Simulation summary

[PBEsol0] beryllium cadmium sulfide BeCd3S4 in I-42m, no. 121, -1% [110] uniaxial strain: calculated band-gap energy = 3.22 eV
[DFT-PBEsol] O4SbTa in Cmc21, no. 36 (remark: doubtful): directional harmonic mean hole mass ⟨1/mh*⟩⁻¹ = 2.067 m0